DFT (r2SCAN) predicts that Nb₄Co₅Sb₅ (niobium cobalt antimonide) (I-4) has a mean Nb Bader volume of 14.8 Å³, a mean Co Bader volume of 14.7 Å³ and a mean Sb Bader volume of 24.3 Å³.